Simulation summary

Compound, Symmetry, System, Theory, Remark, Volume [Å³ per atom]
Ti3Ta3Mn6Ge2Si4, P-62m, -, r²SCAN, -, 14.6
rock-salt SmTe, -, 4f in valence, RPBE, -, 36.2
Mg3IrO6, R-3, -, r²SCAN, -, 10.8
ZrGe2O6, C2/c, -, r²SCAN, -, 14.2
ZrNbS3, P21/m, -, r²SCAN, -, 19.8
titanium tantalum silicide TiTaSi4, F222, -, HSE12s, -, 14.1
PbZn3S2Se2, Cmm2, -, LDA, -, 22.4
iron gallium carbide Fe2GaC, C2/m, -, PET-OMat-S (machine-learned potential), not the ground state, 10.7